Computed values

compound & space group & functional & result \\
\hline
ScZrRuRh & F4̄3m, No. 216 & revTPSS & conventional cell volume (Z = 4) 267.3 Å³ \\
Ti₂SiGe & P2/m, No. 10 & PBE & conventional cell volume 62.58 Å³; number of formula units Z 1 \\
BaTiO₃ (barium titanate) & Amm2, No. 38 & r²SCAN & conventional cell volume (Z = 2) 130.2 Å³ \\
RuRh4 & I4/m & PBEsol & conventional cell volume (10 atoms) 134.6 Å³ \\
NaAuTe & Pnma & r²SCAN & conventional cell volume (Z = 4) 353.0 Å³ \\
Mg3Zn3S2Te4 & P3m1 & r²SCAN & conventional cell volume (12 atoms) 331.0 Å³; volume per atom 27.58 Å³ \\
Fr₂PdAs & Amm2, No. 38 & PET-MAD-S 1.6 (machine-learned potential) & conventional cell volume (Z = 4) 575.8 Å³; volume per atom 35.99 Å³ \\
Sr₄Sb₂O & I4mm, No. 107 & PBEsol & conventional cell volume 418.3 Å³; number of formula units Z 2 \\